DFT results

InGa₄AlNSb₅ in Cm
functional: PET-OMat-S (machine-learned potential)
unit cell volume: 655.4 Å³
number of atoms in the cell: 24

spinel Lu₂MnS₄
functional: r2SCAN
unit cell volume: 1295 Å³
number of formula units Z: 8
volume per atom: 23.12 Å³

Ta₃SnPb₂Se₆ in P6̄2m
functional: r2SCAN
volume of the conventional unit cell (12 atoms): 292.5 Å³
volume per atom: 24.37 Å³

LaPrMn₄Si₄ in P4/mmm
functional: r2SCAN
volume of the unit cell (Z = 1): 183.1 Å³

Ca₂LiGe₃Al₄ in P4̄m2
functional: r2SCAN+rVV10
conventional cell volume (10 atoms): 197.6 Å³

GdAuAs₂ in Pnma
functional: r2SCAN
unit cell volume: 336.3 Å³
number of formula units Z: 4
volume per atom: 21.02 Å³

Rb₂HCl in P4/mmm
functional: Hartree-Fock
unit cell volume: 150.0 Å³
number of formula units Z: 1

K₃Cu₂VCl₉ in P3̄m1
functional: r2SCAN+U
unit cell volume (Z = 1): 349.1 Å³

Ag₄SnSb in P4/mmm
functional: AM05
unit cell volume: 116.7 Å³
number of atoms in the cell: 6

PtPdNi₂Si₄ in Pm
functional: PET-OMat-S (machine-learned potential)
volume of the unit cell (Z = 2): 219.0 Å³

InAlN₂ in P3m1
functional: PW91
cell volume V: 53.74 Å³
number of formula units Z: 1
volume per atom: 13.44 Å³

AgZnGaAl₂ in P2₁/m
functional: r2SCAN
unit cell volume: 168.8 Å³
number of formula units Z: 2

TiSSe in I2₁2₁2₁
functional: r2SCAN
unit cell volume (12 atoms): 332.2 Å³
volume per atom: 27.68 Å³

ordered In₀.₄Ga₀.₄Al₀.₂Sb in C2
functional: HSE06
conventional cell volume (40 atoms): 1253 Å³

YRh₂GaGe in P4/nmm
functional: PBEsol
volume of the unit cell (10 atoms): 172.2 Å³

SnGe₂O₆ in C2
functional: rigid-ion Morse (force field)
unit-cell volume (Z = 2): 327.9 Å³
volume per atom: 18.22 Å³